{"formula": "SnZn2SiAs4", "sg": "#1", "xc": "PET-OMat-S (machine-learned potential)", "cell volume [Å³]": 390.1, "number of atoms in the cell": 16}
{"formula": "MgO", "xc": "DFT-PBE", "cell volume (Z = 4) [Å³]": 76.60, "volume per atom [Å³]": 9.575}
{"formula": "MgIr2Sn2", "sg": "P-3m1", "xc": "MACE-MPA-0 (machine-learned potential)", "cell volume (Z = 1) [Å³]": 95.72}
{"formula": "Hf3In2N4", "sg": "#164", "xc": "PET-OMat-S (machine-learned potential)", "cell volume [Å³]": 124.6, "number of formula units Z": 1, "volume per atom [Å³]": 13.85}
{"formula": "NiAg", "sg": "#221", "xc": "DFT-r2SCAN", "cell volume (Z = 1) [Å³]": 27.51}
{"formula": "Sn4Ge7Pb", "sg": "#156", "xc": "GFN1-xTB (tight binding)", "cell volume [Å³]": 339.6, "number of formula units Z": 1, "volume per atom [Å³]": 28.30}
{"formula": "Pb2BeMgAs4", "sg": "#82", "xc": "DFT-r2SCAN", "cell volume [Å³]": 418.2, "number of atoms in the cell": 16, "volume per atom [Å³]": 26.14}
{"formula": "zinc-blende CuCl", "sg": "F-43m", "xc": "GFN1-xTB (tight binding)", "cell volume (Z = 4) [Å³]": 167.1}
{"formula": "Pb4SSeTe2", "sg": "#156", "xc": "DFT-PBE", "cell volume [Å³]": 641.6, "number of formula units Z": 2}
{"formula": "Lu3CsO5", "sg": "#12", "xc": "r2SCANh", "cell volume (Z = 4) [Å³]": 603.7}
{"formula": "PdRh2Mg6", "sg": "#164", "xc": "DFT-r2SCAN", "cell volume (Z = 1) [Å³]": 150.5}
{"formula": "Zr2Ta2GeSi", "sg": "#99", "xc": "PET-MAD-S 1.6 (machine-learned potential)", "cell volume [Å³]": 106.4, "number of formula units Z": 1}
{"formula": "Zn3MgO4", "sg": "#215", "xc": "AM05", "cell volume [Å³]": 95.26, "number of formula units Z": 1}
{"formula": "Li6PCl3", "sg": "P3m1", "xc": "DFT-PBE", "cell volume [Å³]": 191.7, "number of atoms in the cell": 10}
{"formula": "YNi2Si2", "sg": "I4/mmm", "xc": "LDA+U", "cell volume [Å³]": 142.3, "number of atoms in the cell": 10}
{"formula": "AlBr3", "sg": "C2/m", "xc": "r2SCAN+D3(BJ)", "cell volume (16 atoms) [Å³]": 431.1, "volume per atom [Å³]": 26.94}